At the r2SCAN+rVV10 with HSE06 band edges level, a C_P center in germanium diphosphide [Pbam, orthorhombic] (site 4h at 0.05 0.9 0.5) shows a no-phonon line energy for electron trapping by the defect in charge state 0 of 0.91 eV, a dFC (electron capture, initial charge state 0) of 0.28 eV, an average phonon energy for electron capture in charge state 0 of 31 meV, a lower bound on the Huang–Rhys factor S for electron capture in charge state 0 of 8.9, a configuration-coordinate crossing-point barrier for electron capture by the 0 charge state of 0.36 eV and a PL peak position for radiative electron capture by the 0 charge state of 0.63 eV.
According to r2SCAN+rVV10 with HSE06 band edges, Sb on Cd's site in CdSiSb2 [I-42d] (remark: further charges may be stable) has an E_ZPL (hole capture, initial charge -1) of 0.51 eV, a relaxation energy E_rel (hole capture, initial charge -1) of 0.17 eV, an average vibrational quantum for hole capture by a center of charge -1 of 13 meV, a lower limit on the Huang–Rhys factor for hole capture by a center of charge -1 of 13.1, a classical activation barrier to radiationless hole capture at a centre of charge -1 of 0.16 eV and a vertical emission energy for radiative hole capture by the -1 state of 0.34 eV.
At the r2SCAN+rVV10 with HSE06 band edges level, P on S's site in HfS3 [Cmcm] (site 8g at 0.2 0.91 0.25) (remark: further charges may be stable) shows an E_ZPL (hole capture, initial charge -1) of 1.13 eV, a relaxation energy E_rel (hole capture, initial charge -1) of 0.26 eV, an average vibrational quantum for hole capture by a center of charge -1 of 30 meV, a lower limit on the Huang–Rhys factor for hole capture by a center of charge -1 of 8.6, a classical activation barrier to radiationless hole capture at a centre of charge -1 of 0.73 eV and a vertical emission energy for radiative hole capture by the -1 state of 0.87 eV.
According to r2SCAN+rVV10 with HSE06 band edges, a C_P center in BaCaMgAsP [Cmc2_1, orthorhombic] has a no-phonon line energy for electron trapping by the defect in charge state 0 of 0.67 eV, a dFC (electron capture, initial charge state 0) of 0.33 eV, an average phonon energy for electron capture in charge state 0 of 24 meV, a lower bound on the Huang–Rhys factor S for electron capture in charge state 0 of 13.6, a configuration-coordinate crossing-point barrier for electron capture by the 0 charge state of 0.08 eV and a PL peak position for radiative electron capture by the 0 charge state of 0.34 eV.
According to r2SCAN with HSE06 band edges, a V_Ga center in Ca5Ga6O14 [Cmc2_1, orthorhombic] (site 8b at 0.24 0.1 0.27) has a no-phonon line energy for electron trapping by the defect in charge state -2 of 2.49 eV, a dFC (electron capture, initial charge state -2) of 1.36 eV, an average phonon energy for electron capture in charge state -2 of 49 meV, a lower bound on the Huang–Rhys factor S for electron capture in charge state -2 of 28.0, a configuration-coordinate crossing-point barrier for electron capture by the -2 charge state of 0.23 eV and a PL peak position for radiative electron capture by the -2 charge state of 1.13 eV.
According to r2SCAN with HSE06 band edges, a V_H center in rubidium hydrogen sulphate [Pc, monoclinic] (site 2a at 0.0 0.43 0.3) (remark: further charges may be stable) has a no-phonon line energy for electron trapping by the defect in charge state 0 of 4.32 eV, a dFC (electron capture, initial charge state 0) of 1.59 eV, an average phonon energy for electron capture in charge state 0 of 85 meV, a configuration-coordinate crossing-point barrier for electron capture by the 0 charge state of 1.17 eV, a PL peak position for radiative electron capture by the 0 charge state of 2.73 eV and a spectral width of the emission at T = 300 K (e⁻ capture, initial q = 0) of 0.90 eV.
According to r2SCAN with HSE06 band edges, an Al_Ti center in Mg4TiN4 [P-1, triclinic] (remark: further charges may be stable) has a no-phonon line energy for electron trapping by the defect in charge state 0 of 1.85 eV, a dFC (electron capture, initial charge state 0) of 0.60 eV, an average phonon energy for electron capture in charge state 0 of 65 meV, a lower bound on the Huang–Rhys factor S for electron capture in charge state 0 of 9.2, a configuration-coordinate crossing-point barrier for electron capture by the 0 charge state of 0.65 eV and a PL peak position for radiative electron capture by the 0 charge state of 1.25 eV.
According to r2SCAN+rVV10 with HSE06 band edges, a V_Mg center in Mg3TeSe2 [Cc, monoclinic] (site 4a at 0.03 0.41 0.02) has an E_ZPL (hole capture, initial charge -2) of 1.79 eV, a relaxation energy E_rel (hole capture, initial charge -2) of 0.36 eV, an average vibrational quantum for hole capture by a center of charge -2 of 28 meV, a lower limit on the Huang–Rhys factor for hole capture by a center of charge -2 of 13.2, a classical activation barrier to radiationless hole capture at a centre of charge -2 of 1.40 eV and a vertical emission energy for radiative hole capture by the -2 state of 1.43 eV.
According to r2SCAN with HSE06 band edges, a V_Se center in ordered AgAlSe1.5S0.5 [C2, monoclinic] (site 2a at 0 0.71 0) has an E_ZPL (hole capture, initial charge -1) of 2.08 eV, a relaxation energy E_rel (hole capture, initial charge -1) of 0.28 eV, an average vibrational quantum for hole capture by a center of charge -1 of 27 meV, a lower limit on the Huang–Rhys factor for hole capture by a center of charge -1 of 10.2, a classical activation barrier to radiationless hole capture at a centre of charge -1 of 2.93 eV and a vertical emission energy for radiative hole capture by the -1 state of 1.80 eV.
According to r2SCAN with HSE06 band edges, Al on Ge's site in BaGa2Ge2O8 [P21/c] (site 4e at 0.06 0.08 0.74) (remark: further charges may be stable) has a no-phonon line energy for electron trapping by the defect in charge state 0 of 3.19 eV, a dFC (electron capture, initial charge state 0) of 1.27 eV, an average phonon energy for electron capture in charge state 0 of 59 meV, a lower bound on the Huang–Rhys factor S for electron capture in charge state 0 of 21.5, a configuration-coordinate crossing-point barrier for electron capture by the 0 charge state of 0.73 eV and a PL peak position for radiative electron capture by the 0 charge state of 1.92 eV.
At the r2SCAN with HSE06 band edges level, a Li_Mg center in CuMg2GaSe4 [I-42m, tetragonal] (remark: further charges may be stable) shows a no-phonon line energy for electron trapping by the defect in charge state 0 of 1.72 eV.
According to r2SCAN+rVV10 with HSE06 band edges, an As_S center in gallium monosulfide [P-6m2, hexagonal] (site 2i at 2/3 1/3 0.15) has a no-phonon line energy for electron trapping by the defect in charge state 0 of 1.89 eV, a dFC (electron capture, initial charge state 0) of 0.35 eV, an average phonon energy for electron capture in charge state 0 of 23 meV, a lower bound on the Huang–Rhys factor S for electron capture in charge state 0 of 15.5, a configuration-coordinate crossing-point barrier for electron capture by the 0 charge state of 1.71 eV and a PL peak position for radiative electron capture by the 0 charge state of 1.54 eV.
According to r2SCAN with HSE06 band edges, a Te_Mg center in Sr2MgTeO6 [C2/m, monoclinic] (remark: further charges may be stable) has a no-phonon line energy for electron trapping by the defect in charge state +4 of 2.42 eV, a dFC (electron capture, initial charge state +4) of 0.75 eV, an average phonon energy for electron capture in charge state +4 of 72 meV, a lower bound on the Huang–Rhys factor S for electron capture in charge state +4 of 10.4, a configuration-coordinate crossing-point barrier for electron capture by the +4 charge state of 0.93 eV and a PL peak position for radiative electron capture by the +4 charge state of 1.67 eV.
At the hybrid DFT (HSE06) level, a Ca_B center in hexagonal boron nitride shows a no-phonon line energy for electron trapping by the defect in charge state 0 of 3.20 eV, a dFC (electron capture, initial charge state 0) of 0.67 eV, a PL peak position for radiative electron capture by the 0 charge state of 2.53 eV and a spectral width of the emission at T = 300 K (e⁻ capture, initial q = 0) of 0.68 eV.
According to r2SCAN with HSE06 band edges, a Be_B center in CsTaB2O6 [Pmn2_1, orthorhombic] (remark: further charges may be stable) has a no-phonon line energy for electron trapping by the defect in charge state 0 of 3.52 eV, a dFC (electron capture, initial charge state 0) of 1.59 eV, an average phonon energy for electron capture in charge state 0 of 65 meV, a configuration-coordinate crossing-point barrier for electron capture by the 0 charge state of 0.59 eV, a PL peak position for radiative electron capture by the 0 charge state of 1.93 eV and a spectral width of the emission at T = 300 K (e⁻ capture, initial q = 0) of 0.82 eV.
According to r2SCAN with HSE06 band edges, a Ta_Al center in YAG (yttrium aluminium garnet) (site 16a at 0 0 0) has an E_ZPL (hole capture, initial charge +1) of 4.71 eV, a relaxation energy E_rel (hole capture, initial charge +1) of 1.16 eV, an average vibrational quantum for hole capture by a center of charge +1 of 84 meV, a lower limit on the Huang–Rhys factor for hole capture by a center of charge +1 of 13.8 and a vertical emission energy for radiative hole capture by the +1 state of 3.56 eV.